* C₄H₈CuF₂N₂O₂ [P2₁/c]: r2SCAN+rVV10 S_vib(50 K) 27 J/(mol K), S_vib(100 K) 78 J/(mol K), S_vib(200 K) 167 J/(mol K), S_vib(298 K) 241 J/(mol K), S_vib(600 K) 424 J/(mol K), S_vib(1000 K) 600 J/(mol K)
* Mg(ClO₃)₂·2H₂O [P2₁/c]: r2SCAN+rVV10 S_vib(50 K) 22 J/(mol K), S_vib(100 K) 72 J/(mol K), S_vib(200 K) 168 J/(mol K), S_vib(298 K) 249 J/(mol K), S_vib(600 K) 432 J/(mol K), S_vib(1000 K) 591 J/(mol K)
* Ru₇Ta [P-6m2]: r²SCAN S_vib(50 K) 13.6 J/(mol K), S_vib(100 K) 68.8 J/(mol K), S_vib(200 K) 173.6 J/(mol K), S_vib(298 K) 245.6 J/(mol K), S_vib(600 K) 380.8 J/(mol K), S_vib(1000 K) 481.6 J/(mol K)
* Co₂GeTi [Fm-3m]: r²SCAN S_vib(50 K) 4.0 J/(mol K), S_vib(100 K) 24.8 J/(mol K), S_vib(200 K) 71.6 J/(mol K), S_vib(298 K) 106.4 J/(mol K), S_vib(600 K) 172.8 J/(mol K), S_vib(1000 K) 222.8 J/(mol K)
* P₂Rb₂S₆ [Immm]: r2SCAN+rVV10 S_vib(50 K) 57 J/(mol K), S_vib(100 K) 134 J/(mol K), S_vib(200 K) 250 J/(mol K), S_vib(298 K) 331 J/(mol K), S_vib(600 K) 492 J/(mol K), S_vib(1000 K) 616 J/(mol K)
* LiO₈U₃ [Amm2]: r2SCAN+U S_vib(50 K) 19 J/(mol K), S_vib(100 K) 71 J/(mol K), S_vib(200 K) 181 J/(mol K), S_vib(298 K) 271 J/(mol K), S_vib(600 K) 458 J/(mol K), S_vib(1000 K) 606 J/(mol K)
* RhScSi₂ [Pnma]: r²SCAN S_vib(50 K) 3.6 J/(mol K), S_vib(100 K) 21.2 J/(mol K), S_vib(200 K) 62.4 J/(mol K), S_vib(298 K) 95.2 J/(mol K), S_vib(600 K) 160.0 J/(mol K), S_vib(1000 K) 210.0 J/(mol K)
* In₂O₈SnTe [Cmmm]: r²SCAN S_vib(50 K) 13 J/(mol K), S_vib(100 K) 55 J/(mol K), S_vib(200 K) 146 J/(mol K), S_vib(298 K) 227 J/(mol K), S_vib(600 K) 403 J/(mol K), S_vib(1000 K) 548 J/(mol K)